Task: estimate the r²SCAN result for InAlN2 (space group Pna21).
Answer: fixed-lattice dE_CBM/dT at room temperature -0.13 meV/K, ZPR_c at fixed lattice constants -75 meV and fixed-lattice ΔE<sub>CBM</sub>(300 K) -96 meV

Task: estimate the r²SCAN result for orthorhombic As2 Ca2 Cd1 (space group Cmc2<sub>1</sub>).
Answer: fixed-lattice dE_CBM/dT at room temperature -0.23 meV/K, ZPR_c at fixed lattice constants -34 meV and fixed-lattice ΔE<sub>CBM</sub>(300 K) -83 meV

Q: What does r²SCAN give for tetragonal potassium tetrabromopalladate(II) (space group P4/mmm)?
A: The valence band edge slope dE_v/dT at room temperature with fixed lattice parameters is 0.70 meV/K, the zero-point shift ΔE<sub>VBM</sub> without lattice expansion is 113 meV and the fixed-lattice ΔE<sub>VBM</sub>(300 K) is 275 meV.

Task: estimate the r²SCAN result for monoclinic Cu2 S3 Se1 Si1 Zn1 (space group Cm).
Answer: valence band edge slope dE_v/dT at room temperature with fixed lattice parameters 0.04 meV/K, zero-point shift ΔE<sub>VBM</sub> without lattice expansion 28 meV and fixed-lattice ΔE<sub>VBM</sub>(300 K) 33 meV